First-principles data

formula  space group  method  remark  total spin moment [μB per formula unit]
ReOBr2  C2/m  optB86b-vdW  -  0.00
Co3Pd2Ge3  P3m1  HSE03  another spin order may be lower  5.03
Fe6CoPd12  R-3  r²SCAN  -  25.30
NiPuCl6  C2/m  r²SCAN+U+rVV10  -  0.00
Ni3RhSe6  R3  r²SCAN  -  0.00
WMoB  Cmcm  r²SCAN  -  0.00
BaMn2As2  I4/mmm  SCAN  -  0.00
Lu2CrO6  Pc  r²SCAN  -  0.00